Calculated properties

Within DFT (PBEsol), MgCdCo2O4 (R3m) (remark: another spin order may be lower) is found to have a net moment of 5.87 μB/formula unit.
Within DFT (r2SCAN), elpasolite-type N₂H₈NaAlF₆ is found to have a net moment of 0.00 μB/formula unit.
MgGeO3 (C2/m) was studied in DFT (r2SCAN), where its net moment equals 0.00 μB/formula unit.
Pu₄Cl₅F₄ (No. 87) was studied in r²SCAN+U, where its net moment equals 23.00 μB/formula unit.
Within DFT (r2SCAN), GaLi (No. 123) is found to have a net moment of 0.00 μB/formula unit.
In2SbSe2 (C2/m) was studied in r²SCAN+rVV10, where its net moment equals 0.00 μB/formula unit.
Ni₃MgB₂ (No. 180) was studied in DFT (r2SCAN), where its net moment equals 0.00 μB/formula unit.
SnCaSe₂ (No. 141) was studied in DFT (r2SCAN), where its net moment equals 0.00 μB/formula unit.
Within DFT (PBE), PbCr (No. 194) (remark: not the ground state) is found to have a net moment of 3.46 μB/formula unit.
Within r²SCAN+rVV10, CrSbSe₄ (No. 10) (remark: the magnetic order is undecided) is found to have a net moment of 0.00 μB/formula unit.
Cr₃OsO₈H₂ (No. 12) was studied in DFT (r2SCAN), where its net moment equals 12.00 μB/formula unit.
Within DFT (r2SCAN), ScSi (No. 62) is found to have a net moment of 0.00 μB/formula unit.
BaLa2Fe2O7 (I4/mmm) was studied in r²SCAN+U, where its net moment equals 0.00 μB/formula unit.
Al₄In₄Cu₈Te₁₅Se (No. 1) was studied in HSEsol, where its net moment equals 0.00 μB/formula unit.
Within DFT (r2SCAN), ZnTi₃N (No. 221) is found to have a net moment of 0.00 μB/formula unit.
Within r²SCAN+D3(BJ), Sn₂V₂S₅Se₃ (No. 8) (remark: another spin order may be lower) is found to have a net moment of 2.08 μB/formula unit.
FeCsF₄ (No. 189) was studied in r²SCAN+U, where its net moment equals 0.00 μB/formula unit.
Ge2P2S6 (Pc) was studied in r²SCAN+rVV10, where its net moment equals 0.00 μB/formula unit.
Within PBE+U, BaSb₂Co₂O₇ (No. 5) is found to have a net moment of 0.00 μB/formula unit.
Within r²SCAN+rVV10, VTl₂CsO₄ (No. 121) is found to have a net moment of 0.00 μB/formula unit.
Within DFT (r2SCAN), Zn₂Y (No. 191) is found to have a net moment of 0.00 μB/formula unit.
Within r²SCANh, Cu16HgZn7Si8S32 (Cm) is found to have a net moment of 0.00 μB/formula unit.
InAuNi (No. 194) was studied in DFT (r2SCAN), where its net moment equals 0.00 μB/formula unit.
WOCl₃ (No. 12) was studied in DFT (PBE), where its net moment equals 0.00 μB/formula unit.
Within DFT (PBEsol), NiFe (No. 59) is found to have a net moment of 3.11 μB/formula unit.
YNiSn (Pnma) was studied in DFT (r2SCAN), where its net moment equals 0.00 μB/formula unit.
Cu₂NiCo (No. 166) was studied in hybrid DFT (HSE06) (remark: doubtful: the cells may be in different spin or electronic states, so their differences needn't come from the stated change; another spin order may be lower), where its net moment equals 2.81 μB/formula unit.
Al₃NiFe₄ (No. 65) was studied in HISS (remark: another spin order may be lower), where its net moment equals 10.75 μB/formula unit.
YB₂C₄ (No. 72) was studied in DFT (PBEsol), where its net moment equals 0.00 μB/formula unit.
Within DFT (PBE), LaKSe₂ (No. 166) is found to have a net moment of 0.00 μB/formula unit.
Within DFT (r2SCAN), PdZn₁₅O₁₂S₄ (No. 1) (remark: the magnetic order is undecided) is found to have a net moment of 2.00 μB/formula unit.
FeMg₆S₆O₂ (No. 139) was studied in DFT (PBEsol) (remark: another spin order may be lower), where its net moment equals 2.01 μB/formula unit.